At the r²SCAN with HSE06 band edges level, Mg on Ti's site in MgTi2O2(PO4)2 in P21/c (in the growth that favours it most) shows a ΔEf(q = +1) with the Fermi energy at the VBM of 2.69 eV, a ΔEf(q = -1) with the Fermi energy at the VBM of 4.75 eV and a ΔEf(q = -2) with the Fermi energy at the VBM of 6.93 eV.
According to r²SCAN with HSE06 band edges, Gd_Ag in AgGeP3Si in Cm (defect formation energy minimized over growth conditions) (remark: further charges may be stable) has a ΔEf(q = +2) with the Fermi energy at the VBM of 2.72 eV and a ΔEf(q = 0) with the Fermi energy at the VBM of 2.55 eV.
According to r²SCAN with HSE06 band edges, S on O's site in AgMoO2(PO4) in P21/c (site 4e at 0.04 0.16 0.76, in the growth that favours it most) has a ΔEf(q = +4) with the Fermi energy at the VBM of -1.72 eV, a ΔEf(q = +3) with the Fermi energy at the VBM of -1.35 eV, a ΔEf(q = +1) with the Fermi energy at the VBM of 0.20 eV and a ΔEf(q = 0) with the Fermi energy at the VBM of 1.32 eV.
At the r²SCAN+rVV10 with HSE06 band edges level, Sc_Mg in MgTe in F-43m (defect formation energy minimized over growth conditions) shows a ΔEf(q = +1) with the Fermi energy at the VBM of -1.08 eV, a ΔEf(q = 0) with the Fermi energy at the VBM of 1.39 eV, a ΔEf(q = -1) with the Fermi energy at the VBM of 4.92 eV and a ΔEf(q = -2) with the Fermi energy at the VBM of 8.49 eV.
At the r²SCAN+rVV10 with HSE06 band edges level, Ga_Al in AlCu2GaTe4 in I-4 (defect formation energy minimized over growth conditions) shows a ΔEf(q = 0) with the Fermi energy at the VBM of 0.00 eV and a ΔEf(q = -2) with the Fermi energy at the VBM of 4.12 eV.
According to r²SCAN+rVV10 with HSE06 band edges, H_i in GeS7Sb4 in P21/m (defect formation energy minimized over growth conditions) has a ΔEf(q = +1) with the Fermi energy at the VBM of 0.21 eV and a ΔEf(q = -1) with the Fermi energy at the VBM of 2.33 eV.
According to r²SCAN+rVV10 with HSE06 band edges, Cl_O in O3SnTi in P21/m (crystallographic site 2e at (0.81, 0.25, 0.33), synthesis conditions most favoring the defect) has a ΔEf(q = 0) with the Fermi energy at the VBM of 1.62 eV and a ΔEf(q = -1) with the Fermi energy at the VBM of 4.22 eV.
At the r²SCAN+rVV10 with HSE06 band edges level, Zr_Y in S3SbY in P21/m (defect formation energy minimized over growth conditions) shows a ΔEf(q = +1) with the Fermi energy at the VBM of -0.10 eV, a ΔEf(q = 0) with the Fermi energy at the VBM of 1.26 eV and a ΔEf(q = -1) with the Fermi energy at the VBM of 2.71 eV.
At the r²SCAN with HSE06 band edges level, Li on Cd's site in CdZn3S4 in P-43m (in the growth that favours it most) (remark: further charges may be stable) shows a ΔEf(q = +1) with the Fermi energy at the VBM of 0.83 eV and a ΔEf(q = -1) with the Fermi energy at the VBM of 1.41 eV.
At the r²SCAN with HSE06 band edges level, interstitial H in Cu2Ga2TeS3 in C2 (in the growth that favours it most) (remark: further charges may be stable) shows a ΔEf(q = +1) with the Fermi energy at the VBM of 0.92 eV, a ΔEf(q = 0) with the Fermi energy at the VBM of 1.93 eV and a ΔEf(q = -1) with the Fermi energy at the VBM of 2.88 eV.
At the r²SCAN with HSE06 band edges level, N on O's site in GaGeO3 in P-31m (in the growth that favours it most) (remark: further charges may be stable) shows a ΔEf(q = 0) with the Fermi energy at the VBM of 2.81 eV and a ΔEf(q = -1) with the Fermi energy at the VBM of 4.88 eV.
At the r²SCAN with HSE06 band edges level, Al_Ge in GeO6Te2 in P21/c (defect formation energy minimized over growth conditions) shows a ΔEf(q = 0) with the Fermi energy at the VBM of 1.59 eV and a ΔEf(q = -1) with the Fermi energy at the VBM of 2.91 eV.
According to r²SCAN+rVV10 with HSE06 band edges, V_S in PtS2 in R-3m (defect formation energy minimized over growth conditions) has a ΔEf(q = +1) with the Fermi energy at the VBM of 1.45 eV, a ΔEf(q = 0) with the Fermi energy at the VBM of 1.83 eV, a ΔEf(q = -1) with the Fermi energy at the VBM of 3.17 eV, a ΔEf(q = -2) with the Fermi energy at the VBM of 4.92 eV, a ΔEf(q = -3) with the Fermi energy at the VBM of 7.06 eV and a ΔEf(q = -4) with the Fermi energy at the VBM of 9.40 eV.
According to r²SCAN with HSE06 band edges, Ho_Y in Ga2O9Y4 in P21/c (crystallographic site 4e at (0.24, 0.62, 0.72), synthesis conditions most favoring the defect) (remark: further charges may be stable) has a ΔEf(q = 0) with the Fermi energy at the VBM of 0.12 eV.
At the r²SCAN with HSE06 band edges level, Pt_i in periclase (MgO) (defect formation energy minimized over growth conditions) (remark: further charges may be stable) shows a ΔEf(q = +4) with the Fermi energy at the VBM of 4.01 eV, a ΔEf(q = +3) with the Fermi energy at the VBM of 4.77 eV, a ΔEf(q = +2) with the Fermi energy at the VBM of 5.31 eV, a ΔEf(q = +1) with the Fermi energy at the VBM of 7.76 eV and a ΔEf(q = 0) with the Fermi energy at the VBM of 10.54 eV.
According to r²SCAN with HSE06 band edges, Pb_Bi in Bi6MgO16S2 in C2 (4c site (0.15, 0.51, 0.65), most favorable growth conditions for this defect) (remark: further charges may be stable) has a ΔEf(q = +1) with the Fermi energy at the VBM of 0.76 eV, a ΔEf(q = 0) with the Fermi energy at the VBM of 1.33 eV and a ΔEf(q = -1) with the Fermi energy at the VBM of 2.29 eV.